Au3Sn4 in C2/m / r2SCAN / K<sub>0</sub>: 80 GPa
Zr<sub>6</sub>Ni<sub>2</sub>N in C2/m / PBEsol / K<sub>0</sub>: 133 GPa